Within r2SCAN+U, CdNiPuO$_{6}$ in C2/c, monoclinic is found to have an energy above hull of 77 meV/atom, a density of 7.53 g/cm³ and a formation energy with spin-orbit coupling of -1.816 eV/atom.
Within r2SCAN+rVV10, the ZrO$_{2}$(100) (Pca2$_{1}$)/CaO$_{2}$(001) (I4/mmm) interface is found to have a work of separation of 0.80 J/m², a shortest distance across of 2.15 Å and an interface dipole of 1.30 eV.
TcBr$_{4}$ in Pbca, orthorhombic was studied in r2SCAN+rVV10, where its bulk over shear modulus equals 1.50, its longitudinal sound speed equals 2.50 km/s, its transverse sound speed equals 1.48 km/s, its mean sound speed equals 1.64 km/s, its Debye temperature equals 159 K and its minimum lattice thermal conductivity equals 0.32 W/(m K).
Within DFT (r2SCAN), LaTaSi3 in P63/mmc is found to have a density of states within about 0.2 eV of the Fermi level of 0.422 states/eV per atom.